Simulation summary

Calculations on AuO2Sc in P63/mmc, hexagonal with G0W0 with spin-orbit coupling yield a calculated bandgap energy of 3.24 eV.
With DFT-r2SCAN, we obtain for CMoW in P31m, trigonal an energy released upon reaction with solid Fe of 0.00 eV/atom and a mass of Fe taken up in step 1 relative to initial sample mass of 0.0 %.
Calculations on AuCuGa4La2 in Amm2, orthorhombic with r²SCAN+rVV10 yield a bulk modulus K of 89 GPa.
Calculations on PSU2 in R-3m, rhombohedral with DFT-r2SCAN yield a formation energy per atom of -1.58 eV/atom.
With r²SCAN+rVV10, we obtain for LuSn2 in Cmcm, orthorhombic a mass density of 9.29 g/cc, a signed distance to the hull of all other phases (positive above) of -26 meV/atom, a cohesive energy of 4.40 eV/atom and a density of states at the Fermi energy of 0.37 per eV per atom.
Calculations on F4H3LuO in Cc, monoclinic with DFT-PBE yield a formation energy per atom of -2.47 eV/atom.
Calculations on zircon-type O4PSc in I41/amd, tetragonal with r²SCAN+rVV10 yield a net magnetization of 0.00 μB per atom.
Calculations on a 2D sheet of BrISn with DFT-PBE yield a calculated bandgap energy of 2.21 eV.
With DFT-PBE, we obtain for AgAlCl4 in P-42c a calculated lowest direct band-gap energy E_dir of 3.841 eV.
Calculations on ordered Mg0.5Zn0.5O in Pmc21, orthorhombic with DFT-HSE06 yield a formation energy per atom of -2.13 eV/atom.
With DFT-r2SCAN, we obtain for Li in Im-3m, cubic a room-temperature resistivity of 9.8 μΩ·cm. Measurements on it find a resistivity of 8.47 μΩ cm (273 K, electrical conductivity).
With PBEsol+U+V, we obtain for Cl4MgMn in P2/m, monoclinic (element: Mn) an average U value from linear response theory of 4.98 eV, an average metal–ligand intersite Hubbard V from linear response of 0.03 eV and a PBEsol+U+V d-orbital weight at the VBM of 20 %.
Calculations on alpha-BaZr(PO4)2 in C2/m with DD-r²SCANH with spin-orbit coupling yield a minimum direct energy gap less the fundamental gap with the dielectric-dependent hybrid DD-r²SCANH of 0.05 eV.
With DFT (LDA), we obtain for Fe4Ge4Hf3 in Immm, orthorhombic a mass density of 11.30 g/cc and a density of states at the Fermi energy of 0.82 per eV per atom.
Calculations on Nb2SiAs in P63/mmc with DFT-PBEsol yield a volume per atom of 17.1 Å³/atom.
Calculations on SrTe2 in I4/mcm, tetragonal with DFT-HSE06 yield a calculated bandgap energy of 0.89 eV.
Calculations on Bi2HoIO4 in P4/mmm, tetragonal with a symmetry test for polarity (on r²SCAN's structure) yield a theoretical polarization switching field of 0.0 MV/cm.
With G₀W₀@r²SCAN, before the exciton, we obtain for Li2TiSiO5 in P4/nmm a calculated fundamental gap from G0W0 without electron–hole interaction of 6.42 eV.
Calculations on O5V2 in Pna21, orthorhombic with DFT-r2SCAN yield a signed distance to the hull of all other phases (positive above) of 36 meV/atom.
With DFT-r2SCAN, we obtain for c-N4Zr3 in I-43d, cubic a mass density of 7.04 g/cc, a signed distance to the hull of all other phases (positive above) of 61 meV/atom and a cohesive energy of 6.92 eV/atom. As measured, N4Zr3 (I-43d) has a density of 7.15 g/cm³ (cubic (c-N4Zr3)).
With DFT-r2SCAN, we obtain for NaNdO2 in I41/amd, tetragonal a formation energy per atom of -2.87 eV/atom.
With DFT (LDA), we obtain for AuCu3-type Pd3Sc (remark: without LO-TO splitting) a highest phonon wavenumber at q = 0 (without LO–TO splitting) of 223 cm-1.
With DFT-r2SCAN, we obtain for Al3Ti in P4/mmm, tetragonal a formation energy per atom of -0.18 eV/atom. Experiment gives Al3Ti (I4/mmm) a formation enthalpy of -34 kcal/mol.
With DFT-PBEsol, we obtain for HfPd2Ga in Fm-3m a bulk modulus K of 175 GPa.